Simulation summary

cubic yttria, Hf incorporated on the Y sublattice adjacent to N incorporated on the O sublattice by PBE0 (remark: Hf_Y–N_O(+5) may not be converged) => ε(+5/+3) − Ev 1.37 eV
ordered ZnTe0.5Se0.5 [R3m, no. 160], Te-on-Zn antisite, Wyckoff position 3a (0, 0, 0) by DD-RSH-CAM => ε(+2/+1) − Ev 0.39 eV, Ec − ε(+2/+1) 1.61 eV, ε(+1/0) − Ev 0.79 eV, donor ionization energy (+1/0) 1.20 eV, acceptor ionization energy (0/-1) 1.35 eV, Ec − ε(0/-1) 0.65 eV
bismuth scandate (BiScO3) [R3c, no. 161], missing O atom by r2SCAN with HSE06 band edges (remark: further charges may be stable) => ε(+2/0) − Ev 2.62 eV, Ec − ε(+2/0) 1.66 eV, ε(0/-2) − Ev 3.28 eV, Ec − ε(0/-2) 1.00 eV
CH10AlFN2O6P2 [Cmcm, no. 63], missing C atom by r2SCAN+rVV10 with HSE06 band edges (remark: further charges may be stable) => ε(+2/0) − Ev 1.51 eV, Ec − ε(+2/0) 5.83 eV, ε(0/-2) − Ev 5.89 eV, Ec − ε(0/-2) 1.45 eV
Bi2O9W2 [Pbcn, no. 60], H interstitial defect by DD-RSH-CAM (remark: further charges may be stable) => ε(+1/-1) − Ev 3.48 eV, Ec − ε(+1/-1) 0.70 eV
Cd2MgS3 [Imm2, no. 44], vanadium incorporated on the Mg sublattice by HSE => ε(+1/0) − Ev 1.94 eV, donor ionization energy (+1/0) 0.84 eV
beta-Ga2O3 [C2/m], Cu on Ga's site, site 4i at 0.34 0 0.19 by r2SCAN with HSE06 band edges (remark: further charges may be stable) => acceptor ionization energy (0/-1) 2.65 eV, Ec − ε(0/-1) 1.53 eV
CdCu2SSe3Si [Cm, no. 8], missing Si atom by r2SCAN with HSE06 band edges (remark: further charges may be stable) => ε(+2/+1) − Ev 0.52 eV, Ec − ε(+2/+1) 1.16 eV, ε(+1/0) − Ev 0.78 eV, donor ionization energy (+1/0) 0.90 eV